First-principles data

Calculations on Ge2TeS2Se [No. 8] with PET-OMAD-S+D3(BJ) (machine-learned potential) (remark: doubtful: it relaxed to a cell whose proportions differ from the given one's by over 8%) yield a formation energy of -0.19 eV/atom.